Simulation summary

[SevenNet-0 (machine-learned potential)] rhodochrosite (MnCO3) (R-3c): volume of the conventional unit cell (hexagonal axes, Z = 6) = 322.6 Å³, volume per atom = 10.75 Å³
[r2SCAN+D3(BJ)] SbAsSe₃ (C2/m): volume of the conventional unit cell (Z = 4) = 520.1 Å³, volume per atom = 26.00 Å³
[r2SCAN meta-GGA] Ti₅Re₃OsPd (P4mm): volume of the conventional unit cell = 150.4 Å³, number of formula units Z = 1
[DFT (PBEsol)] TiMo₅ (P4/mmm): volume of the conventional unit cell (6 atoms) = 91.90 Å³
[DFT (PBEsol)] Sc₂Al (P6₃/mmc): volume of the conventional unit cell (Z = 2) = 124.1 Å³
[DFT (PBEsol)] CrBiO₃ (Pm3̄m) (remark: not the ground state): volume of the conventional unit cell = 56.47 Å³, number of formula units Z = 1
[r2SCAN+rVV10] K₂(NO₃)(N₃) (Pca2₁): volume of the conventional unit cell (Z = 4) = 528.8 Å³
[r2SCAN+U] CmVO₄ (I4₁/amd): volume of the conventional unit cell (24 atoms) = 342.2 Å³, volume per atom = 14.26 Å³
[r2SCAN meta-GGA] Gd₂TiO₅ (Pnma): volume of the conventional unit cell = 445.1 Å³, number of atoms in the cell = 32, volume per atom = 13.91 Å³
[r2SCAN meta-GGA] LaTaO₄ (C2/c): volume of the conventional unit cell (24 atoms) = 331.7 Å³
[DFT (PBEsol)] MgPb (C2/m): volume of the conventional unit cell (Z = 4) = 203.3 Å³
[r2SCAN+SOC] Ba₂IrZn₆ (P3̄m1): volume of the conventional unit cell (9 atoms) = 205.5 Å³, volume per atom = 22.84 Å³
[vdW-DF2] TaPtZn₂ (P4mm): volume of the conventional unit cell (4 atoms) = 67.88 Å³
[PET-OMAD-S (machine-learned potential)] V₂Mo₁₃ (P1̄): volume of the conventional unit cell (Z = 1) = 225.1 Å³
[rev-vdW-DF2] anti-PbCl2-type Rb₂S: volume of the conventional unit cell = 412.7 Å³, number of atoms in the cell = 12
[r2SCAN meta-GGA] SmAuGa₃ (I4mm): volume of the conventional unit cell (10 atoms) = 195.5 Å³
[WC] K₃TlIn₂I₆ (Cm): volume of the conventional unit cell = 989.9 Å³, number of atoms in the cell = 24
[r2SCAN meta-GGA] Co4Si3 (P21): volume of the conventional unit cell = 298.2 Å³, number of formula units Z = 4
[r2SCAN meta-GGA] Na₃As (P6₃/mmc): volume of the conventional unit cell = 197.4 Å³, number of formula units Z = 2
[DFT (PBEsol)] Nb3AlC2 (P63/mmc): volume of the conventional unit cell (12 atoms) = 158.4 Å³
[HSE06 hybrid DFT] LiYbCu₂P₂ (P3̄m1): volume of the conventional unit cell (Z = 1) = 91.47 Å³
[r2SCAN meta-GGA] ScPt₅Zn₄ (P4/mmm): volume of the conventional unit cell (Z = 1) = 147.3 Å³
[DFT (PBEsol)] zinc-blende GaN (F4̄3m): volume of the conventional unit cell = 90.89 Å³, number of atoms in the cell = 8
[MACE-MPA-0 (machine-learned potential)] Sr₂Zr₃O₈ (C2/m): volume of the conventional unit cell (Z = 2) = 414.3 Å³
[DFT (PBE)] Sn₂Sc₂Te₅ (Cm): volume of the conventional unit cell (Z = 2) = 579.7 Å³, volume per atom = 32.21 Å³
[PET-OMAD-S+D3(BJ) (machine-learned potential)] Li3N (P6/mmm): volume of the conventional unit cell = 40.86 Å³, number of atoms in the cell = 4, volume per atom = 10.22 Å³
[TPSS] Mg₂RhAl (P6₃/mmc): volume of the conventional unit cell (Z = 2) = 141.0 Å³, volume per atom = 17.63 Å³
[DFT (PBEsol)] perovskite BaSnO₃: volume of the conventional unit cell = 70.18 Å³, number of formula units Z = 1
[r2SCAN meta-GGA] PbCePa₂O₈ (I4̄m2): volume of the conventional unit cell (24 atoms) = 328.3 Å³, volume per atom = 13.68 Å³
[SevenNet-0 (machine-learned potential)] ordered Hf₀.₅Zr₀.₂₅Ti₀.₂₅O₂ (R3m): volume of the conventional unit cell (hexagonal axes, 36 atoms) = 383.5 Å³
[r2SCAN+rVV10] KMnO2 (C2/m): volume of the conventional unit cell (8 atoms) = 102.2 Å³
[PET-OMat-S+D3(BJ) (machine-learned potential)] SbTaCl₈ (P2): volume of the conventional unit cell (Z = 1) = 289.6 Å³